DFT results

Q: What does PBEsol give for CuAl2-type Ta₂Ni?
A: The conventional cell volume (Z = 4) is 182.6 Å³.

Task: estimate the LDA result for AuAsS₂ in Cm, No. 8 (remark: doubtful: it relaxed to a cell whose proportions differ from the given one's by over 8%).
Answer: conventional cell volume (Z = 2) 164.5 Å³

Q: What does MS-PBEl give for NbPtCu₄ in F4̄3m, No. 216?
A: The conventional cell volume (Z = 4) is 304.8 Å³.

Q: What does r2SCAN give for GdB6 in Pm-3m?
A: The conventional cell volume (7 atoms) is 68.92 Å³.

Q: What does r²SCAN+rVV10 give for NaBi2USe6 in R3?
A: The conventional cell volume (hexagonal axes, Z = 3) is 882.3 Å³.

Task: estimate the r²SCAN+rVV10 result for PdAuSn₆Bi₂ in C2, No. 5.
Answer: conventional cell volume 509.5 Å³ and number of atoms in the cell 20

Q: What does PBE+D3(BJ) give for In3GaSe4 in P3m1?
A: The conventional cell volume is 224.2 Å³ and the number of atoms in the cell is 8.

Q: What does rVV10 give for MAX-phase Ti₂GaN?
A: The conventional cell volume is 106.2 Å³ and the number of atoms in the cell is 8.

Q: What does r2SCAN give for Ta₂V₃C₄ in C2/m, No. 12?
A: The conventional cell volume is 191.5 Å³ and the number of atoms in the cell is 18.

Q: What does SCAN+rVV10 give for CaAsH in R3m, No. 160?
A: The conventional cell volume (hexagonal axes, Z = 3) is 170.3 Å³ and the volume per atom is 18.92 Å³.

Task: estimate the PBE result for UCuSn in P6₃/mmc, No. 194.
Answer: conventional cell volume 121.3 Å³, number of formula units Z 2 and volume per atom 20.22 Å³

Task: estimate the r²SCAN+rVV10 result for Ca2Bi10O17 in Cm.
Answer: conventional cell volume 997.0 Å³ and number of atoms in the cell 58

Q: What does SevenNet-0 (machine-learned potential) give for RbLiTa2O6 in P4/mmm?
A: The conventional cell volume (10 atoms) is 129.6 Å³.

Task: estimate the r2SCAN result for LaRu2Zn2B in P4/mmm.
Answer: conventional cell volume 98.04 Å³ and number of atoms in the cell 6

Task: estimate the PET-OMAD-S (machine-learned potential) result for In3GaN4 in R3m.
Answer: conventional cell volume (hexagonal axes) 347.8 Å³ and number of formula units Z 3

Q: What does LDA+U give for Cs5CoSeO2 in P4/mmm?
A: The conventional cell volume is 297.9 Å³, the number of formula units Z is 1 and the volume per atom is 33.10 Å³.